{"formula": "V8MoWAl2", "sg": "I4/mmm", "xc": "HSE06", "unit cell volume [Å³]": 330.6, "number of atoms in the cell": 24}
{"formula": "TiCo2Pt", "sg": "P4/mmm", "xc": "r2SCAN", "unit cell volume (4 atoms) [Å³]": 51.64}
{"formula": "Cu2ZnSiTe4", "sg": "Pmn2_1", "xc": "HSE06", "cell volume V [Å³]": 431.0, "number of atoms in the cell": 16}
{"formula": "ZrTi2Nb6", "sg": "C2/m", "xc": "PBEsol", "unit cell volume [Å³]": 318.9, "number of atoms in the cell": 18}